First-principles data

Compound & Space group & Case & Method & Remark & Result \\
\hline
Ag$_8$SF$_6$ & R$\bar{3}$ & +1% (10$\bar{1}$0) biaxial strain & r2SCANh+SOC & - & calculated lowest direct bandgap 1.114 eV; elastic strain energy 0.328 meV per atom; average in-plane stress (tensile positive) 0.306 GPa \\
SbP & Cmc2$_1$ & - & HSE06 with spin-orbit coupling & - & offset of the lowest direct bandgap above the fundamental bandgap (HSE06 hybrid functional with spin–orbit interaction) 0.16 eV; SOC-induced band gap narrowing (HSE06) 0.00 eV \\
Ba2MgAl7 & P-4m2 & - & HSE03 & doubtful & near-Fermi-level density of states (DOS, window half-width ≈ 0.2 eV) 0.246 states/eV per atom \\
Zn$_2$Cr$_2$O$_7$ & C2/c & - & r2SCAN+U & - & average Bader volume of Zn 9.9 Å³; average Bader volume of Cr 7.5 Å³; average Bader volume of O 14.9 Å³ \\